Simulation summary

crystal & space group & functional & result \\
\hline
ZnNi5Se8 & F-43m & r2SCAN & Curie temperature 368 K; mean field temperature 465 K; Curie Weiss temperature -154 K; magnon bandwidth 371 meV \\
monoclinic RbCr$_{2}$HfO$_{8}$ & C2/m, monoclinic & r2SCAN & Curie temperature 134 K; mean field temperature 216 K; Curie Weiss temperature 216 K; magnon bandwidth 341 meV \\
monoclinic Cu$_{2}$MnBr$_{6}$ & C2/c, monoclinic & r2SCAN+U+rVV10 & Curie temperature 71 K; mean field temperature 163 K; Curie Weiss temperature -113 K \\
Y2CuB4O10 & P21/c & r2SCAN+U & Curie temperature 0.29 K; mean field temperature 0.81 K; Curie Weiss temperature 0.81 K; magnon bandwidth 0.84 meV; spin wave stiffness 0.61 meV Å²; exchange stiffness 0.00 pJ/m \\